When KCaI3 (Cmcm, no. 63) is calculated with r2SCAN+U ΔSCF, scaled to measurement, the first 4f-to-5d absorption energy E_abs of Ce(III) is 3.13 eV and the emission energy E_em of the 5d → 4f transition of Ce³⁺ is 3.03 eV.